compound, symmetry, method, remark, bulk over shear modulus, longitudinal sound speed [km/s], transverse sound speed [km/s], mean sound speed [km/s], Debye temperature [K], minimum lattice thermal conductivity [W/(m K)]
Ti4SnC2S, No. 187, r²SCAN, "metallic, and in good metals electrons carry most of the heat", 1.44, 7.45, 4.48, 4.95, 616, 1.6